Simulation summary

When Nb₃Cr₃N (Fd3̄m) is calculated with DFT (PBEsol), the total magnetic moment is 0.00 μB/formula unit.

When PtFe (R3̄m) is calculated with DFT (PBEsol), the magnetic moment is 3.13 μB/formula unit.

We ran r2SCAN+rVV10 on MgCdGe₂P₄ (I4̄) and found that its magnetic moment per formula unit is 0.00 μB.

When HfPd (Cmcm) is calculated with DFT (r2SCAN), the net magnetic moment per formula unit is 0.00 μB.